When MgV2O4 in C2/c is calculated with r2SCAN+U and HSE06, the ε∞ is 4.50, the lattice contribution to the permittivity ε_latt is 8.68, the refractive index (RI) is 2.12, the optical birefringence is 0.106, the reflectance in the transparent region below the gap is 0.129 and the electronic polarisability is 9.56 Å³ per formula unit. We ran HSE06 hybrid DFT on beta-B6O and found that its ε∞ is 5.40, its refractive index (RI) is 2.32, its optical birefringence is 0.109, its reflectance in the transparent region below the gap is 0.159 and its electronic polarisability is 7.26 Å³ per formula unit. When sulfoapatite Ba10(PO4)6S is calculated with r2SCAN meta-GGA, the ε∞ is 2.98, the lattice contribution to the permittivity ε_latt is 8.67, the refractive index (RI) is 1.73, the optical birefringence is 0.009, the reflectance in the transparent region below the gap is 0.071 and the electronic polarisability is 66.4 Å³ per formula unit. We ran r2SCAN meta-GGA on CaP4 in P21/c and found that its ε∞ is 7.97, its lattice contribution to the permittivity ε_latt is 3.05, its refractive index (RI) is 2.82, its optical birefringence is 0.467, its reflectance in the transparent region below the gap is 0.227 and its electronic polarisability is 19.3 Å³ per formula unit. We ran HSE06 hybrid DFT on NiMnV2O7 in C2 and found that its ε∞ is 4.85, its refractive index (RI) is 2.20, its optical birefringence is 0.060, its reflectance in the transparent region below the gap is 0.141 and its electronic polarisability is 18.0 Å³ per formula unit. When Pd2In2O7 pyrochlore is calculated with r2SCAN meta-GGA, the ε∞ is 8.15, the lattice contribution to the permittivity ε_latt is 7.21, the refractive index (RI) is 2.86, the optical birefringence is 0.000, the reflectance in the transparent region below the gap is 0.232 and the electronic polarisability is 20.7 Å³ per formula unit. When Rb3In(IO3)6 in P-1 is calculated with r2SCAN meta-GGA, the ε∞ is 3.46, the lattice contribution to the permittivity ε_latt is 5.05, the refractive index (RI) is 1.86, the optical birefringence is 0.086, the reflectance in the transparent region below the gap is 0.090 and the electronic polarisability is 52.7 Å³ per formula unit. When Sr3AsN in Imma is calculated with r2SCAN and r2SCAN+rVV10, the ε∞ is 7.14, the lattice contribution to the permittivity ε_latt is 19.8, the refractive index (RI) is 2.67, the optical birefringence is 0.020, the reflectance in the transparent region below the gap is 0.207 and the electronic polarisability is 20.8 Å³ per formula unit.